Calculated properties

According to DFT (r2SCAN), amorphous Ga0.8Si0.2O1.6 on 4H-SiC (remark: a learned potential made the glass) has a density of the dielectric of 4.233 g/cc and an electronic dielectric constant of the gate insulator of 2.976.

At the r2SCAN+rVV10 level, the (100) surface plane of ZrPt₇Si₂ (zirconium platinum silicide) (I4/mmm) (7.9 Å film) (remark: doubtful: it includes the strain energy of another functional's geometry) shows a surface energy γ of 2.36 J/m2.

At the DFT (r2SCAN) level, SrLaAgSi₃ (strontium lanthanum silver silicide) (Fmmm) shows a Si 3p PDOS per atom integrated over occupied states of 3.2 and a Si 3p-band center vs. EF (occupied states) of -2.98 eV.

According to PBEsol+DMFT at 600 K with a fixed double counting, paramagnetic, CuCrRhSe₄ (copper chromium rhodium selenide) (Imma) has a band gap of the paramagnetic state from DMFT of 0.0 eV, a largest single-axis instantaneous local moment from dynamical mean-field theory of 3.39 μ_B and a DMFT persistent local moment of 3.15 μ_B.

According to DFT (r2SCAN), alpha-quartz-type GaAsO4 (P3121) (remark: signs depend on the cell's orientation) has an electro-optic tensor element r11 of -1.02 pm/V and an electro-optic tensor element r41 of -0.02 pm/V.

At the vdW-DF2 level, Ti₂W₂C₃ (titanium tungsten carbide) (Imm2) shows a calculated energy band gap of 0.00 eV.

At the DFT (r2SCAN) level, Ca₂RhTiO₆ (calcium rhodium titanium oxide) (P2₁/c) shows an elastic stiffness C11 of 282 GPa, an elastic stiffness C12 of 152 GPa, an elastic stiffness C13 of 130 GPa, an elastic stiffness C22 of 297 GPa, an elastic stiffness C23 of 129 GPa and an elastic stiffness C33 of 322 GPa.

At the HSE03 level, intermetallic WTi (Fd3̄m) shows a calculated energy band gap of 0.00 eV.